First-principles data

1. tetragonal Hf3Te2 (#139): optB86b-vdW unit cell volume 244.6 Å³, number of formula units Z 2
2. monoclinic Li3SbNi2O6 (#15): DFT (PBE) volume of the conventional unit cell 473.2 Å³, number of atoms in the cell 48, volume per atom 9.858 Å³
3. Ca5(BO3)3F (Cm): r²SCAN+D4 cell volume 448.9 Å³, number of formula units Z 2
4. triclinic Zr2MoO6 (#2): r²SCAN+U unit cell volume (9 atoms) 102.2 Å³, volume per atom 11.36 Å³
5. L11 PdAg (R-3m): EAM (force field) volume of the conventional unit cell (hexagonal axes, 6 atoms) 94.14 Å³
6. Ce2CN2O2 (P-3m1): PET-OMat-S (machine-learned potential) volume of the conventional unit cell (7 atoms) 111.5 Å³
7. Cd3Mg2Se4Te (R3m): BEEF-vdW unit-cell volume (hexagonal axes, 30 atoms) 915.0 Å³
8. rhombohedral CaSc2Pd4Zn (#166): DFT (r2SCAN) unit cell volume (hexagonal axes, 24 atoms) 430.8 Å³
9. orthorhombic PtSeS (#19): r²SCAN+rVV10 cell volume 257.2 Å³, number of atoms in the cell 12
10. rhombohedral LuCuO3 (#167): DFT (PBEsol) volume of the unit cell (hexagonal axes, 30 atoms) 309.4 Å³
11. fresnoite-type Rb2V3O8: PBE+U unit cell volume 475.8 Å³, number of formula units Z 2, volume per atom 18.30 Å³
12. LaLuAl2O6 (I-42m): SevenNet-0 (machine-learned potential) volume of the unit cell (20 atoms) 211.5 Å³